At the PBE+D3(BJ) level, ScVAs2Br2 (Pm) shows a cell volume V (Z = 1) of 136.7 Å³ and a volume per atom of 22.79 Å³.